DFT results

## zinc-blende cadmium telluride
PBE+D3(BJ) results
unit cell volume: 273.9 Å³
number of formula units Z: 4

## Ruddlesden-Popper Zr2Ba3S7 in P42/mnm, No. 136
HSE06+D3 results
unit cell volume (48 atoms): 1230 Å³

## TiSn3Te3S5 in Pm
rVV10 results
unit cell volume (Z = 1): 323.6 Å³
volume per atom: 26.97 Å³

## Al4Ag4CaSr in Imma, No. 74
HISS results
unit cell volume: 867.0 Å³
number of atoms in the cell: 40

## In2SiO in I-42d
BEEF-vdW results
unit cell volume: 359.8 Å³
number of formula units Z: 4

## ScInO3 in R32, No. 155
revTPSS results
unit cell volume (hexagonal axes): 375.0 Å³
number of formula units Z: 6
volume per atom: 12.50 Å³

## C6H8O4 in P1, No. 1
r2SCAN+D3(BJ) results
unit cell volume (18 atoms): 155.8 Å³
volume per atom: 8.658 Å³

## Ag2B2SeTe3 in C2, No. 5
DFT-r2SCAN results
unit cell volume: 366.0 Å³
number of formula units Z: 2
volume per atom: 22.88 Å³

## HgGeB4C16N16 in P-3m1, No. 164
HSE06+D3 results
unit cell volume (38 atoms): 624.7 Å³

## Al4Te2SeS in P3m1, No. 156
CHGNet 0.3.0+D3(BJ) (machine-learned potential) results
unit cell volume: 202.4 Å³
number of formula units Z: 1

## smithsonite (zinc carbonate)
r2SCAN+rVV10 results
unit cell volume (hexagonal axes, Z = 6): 276.9 Å³

## WNiP2 in P63/mmc, No. 194
PET-OMat-S (machine-learned potential) results
unit cell volume: 109.2 Å³
number of formula units Z: 2
volume per atom: 13.65 Å³

## GeSbTe3 in R-3
r2SCAN+D3(BJ)-ATM results
unit cell volume (hexagonal axes): 989.6 Å³
number of formula units Z: 6

## CuPdSc in I4mm, No. 107
DFT-r2SCAN results
unit cell volume: 95.04 Å³
number of atoms in the cell: 6

## IrIn2BiO8 in Cmmm
DFT-PBEsol results
remark: not the ground state
unit cell volume (24 atoms): 305.4 Å³

## Ga5Co6Ge2 in R-3m, No. 166
DFT-r2SCAN results
unit cell volume (hexagonal axes): 479.7 Å³
number of atoms in the cell: 39

## MoB2O6 in Pmn21, No. 31
DFT-r2SCAN results
unit cell volume: 220.7 Å³
number of atoms in the cell: 18

## CdZnTe2 in Pmn21
PET-MAD-S 1.6 (machine-learned potential) results
unit cell volume (8 atoms): 253.5 Å³
volume per atom: 31.69 Å³

## GaScZnC2 in P-4m2, No. 115
SevenNet-0 (machine-learned potential) results
unit cell volume: 68.10 Å³
number of atoms in the cell: 5
volume per atom: 13.62 Å³

## In4Sb3P in P-43m, No. 215
DFT-PBE results
unit cell volume: 269.6 Å³
number of formula units Z: 1

## Co2BaN2 in I4/mcm, No. 140
r2SCAN+rVV10 results
unit cell volume: 323.4 Å³
number of formula units Z: 4

## ordered Mg0.5Zn1.5Pt in Cmmm, No. 65
r2SCAN+SOC results
unit cell volume (12 atoms): 192.9 Å³

## InVTiC in P-3m1, No. 164
DFT-r2SCAN results
unit cell volume (Z = 2): 113.2 Å³

## U2PmCs3S6 in C2/m, No. 12
r2SCAN+rVV10 results
unit cell volume (24 atoms): 727.2 Å³

## Ta3Hg2S6 in P-6m2, No. 187
vdW-DF-cx results
unit cell volume: 230.6 Å³
number of atoms in the cell: 11
volume per atom: 20.96 Å³

## Ti2In in Cmcm
DFT-r2SCAN results
unit cell volume (12 atoms): 220.7 Å³
volume per atom: 18.39 Å³

## lead fluoride in P4/nmm, No. 129
DFT-r2SCAN results
unit cell volume (Z = 2): 93.54 Å³

## Rh3Ni9CaGe2As5 in Pm, No. 6
DFT-r2SCAN results
unit cell volume (20 atoms): 283.4 Å³

## NbTaSiGe in Pmm2, No. 25
PET-MAD-S 1.6 (machine-learned potential) results
unit cell volume: 65.37 Å³
number of formula units Z: 1
volume per atom: 16.34 Å³

## Ge5Si3 in P3m1, No. 156
GFN1-xTB (tight binding) results
unit cell volume: 186.7 Å³
number of formula units Z: 1
volume per atom: 23.34 Å³

## Zn3AuAg4 in Pmm2, No. 25
DFT-r2SCAN results
unit cell volume (8 atoms): 129.4 Å³
volume per atom: 16.17 Å³

## Ta3Sc2Ge4 in P21/c, No. 14
DFT-r2SCAN results
unit cell volume: 313.6 Å³
number of formula units Z: 2
volume per atom: 17.42 Å³